Calculated properties

Compound	Symmetry	Functional	Result
tetragonal VGaSi$_{2}$	#136	DFT-r2SCAN	unit cell volume (16 atoms) 261.3 Å³
orthorhombic SmVP$_{4}$	#55	DFT-PBE	cell volume V (Z = 4) 424.6 Å³; volume per atom 17.69 Å³
NaLaHfO4	P4/nmm	MACE-MPA-0 (machine-learned potential)	volume of the unit cell 211.8 Å³; number of atoms in the cell 14; volume per atom 15.13 Å³
LiSrAsO4	P63	DFT-r2SCAN	cell volume (Z = 6) 569.5 Å³
orthorhombic Cu$_{5}$NiMn$_{6}$O$_{16}$	#20	r²SCAN+U	unit cell volume (Z = 4) 1139 Å³
orthorhombic MnB$_{4}$	#58	PET-OMat-S (machine-learned potential)	unit-cell volume (Z = 2) 71.81 Å³; volume per atom 7.181 Å³
orthorhombic NbSi	#62	r²SCAN-L	unit cell volume 123.2 Å³; number of atoms in the cell 8; volume per atom 15.40 Å³
Sn2GeSiO8	I-4	DFT-r2SCAN	conventional cell volume 241.8 Å³; number of formula units Z 2